First-principles data

Cd6S5Se (space group Cm) was studied in PBEsol, where its unit-cell volume (Z = 2) equals 608.6 Å³.

Ni3Cu (space group I4/mmm) was studied in r2SCAN, where its cell volume (8 atoms) equals 85.52 Å³.

ZnBr2 (zinc dibromide) (space group P4_12_12) was studied in r2SCAN, where its conventional cell volume equals 366.8 Å³, its number of atoms in the cell equals 12 and its volume per atom equals 30.57 Å³.

ScMgAu4Al2 (space group R-3m) was studied in r2SCAN, where its volume of the conventional unit cell (hexagonal axes, 24 atoms) equals 411.6 Å³ and its volume per atom equals 17.15 Å³.

Within r2SCAN, Ca6Se3TeS2 (space group C2/m) is found to have a volume of the conventional unit cell of 628.0 Å³ and a number of formula units Z of 2.

C14 ZrMn2 (space group P6_3/mmc) was studied in PBEsol, where its unit-cell volume (Z = 4) equals 165.5 Å³.

TiPt (space group P-3m1) was studied in r2SCAN, where its unit cell volume (6 atoms) equals 93.90 Å³.

Within PET-OMat-S (machine-learned potential), RhAl5 (space group P-3m1) is found to have a volume of the conventional unit cell of 94.61 Å³ and a number of atoms in the cell of 6.

Sr2Cu(OH)6 (strontium hexahydroxocuprate(II)) (space group P2_1/c) was studied in r²SCAN+U, where its cell volume equals 284.7 Å³, its number of atoms in the cell equals 30 and its volume per atom equals 9.490 Å³.

ThPd2 (space group Cmcm) was studied in r2SCAN, where its unit cell volume (12 atoms) equals 248.6 Å³ and its volume per atom equals 20.72 Å³.

Ac3AlN (space group Pm-3m) was studied in r2SCAN, where its unit cell volume (Z = 1) equals 150.6 Å³.

Within MS-B86bl, Sr2Ni3 (space group P-3m1) is found to have a unit cell volume (Z = 1) of 127.2 Å³.

Within rev-vdW-DF2, PbGeCTe (space group R3m) is found to have a volume of the unit cell (hexagonal axes, Z = 3) of 260.0 Å³.

Rb2Ge2Se5 (space group Cm) was studied in r²SCAN+rVV10, where its unit-cell volume equals 1225 Å³, its number of atoms in the cell equals 36 and its volume per atom equals 34.02 Å³.

bcc titanium was studied in r2SCAN, where its unit cell volume (2 atoms) equals 34.51 Å³.

BaScN3 (space group Pm-3m) was studied in HSE06, where its unit cell volume (5 atoms) equals 77.98 Å³.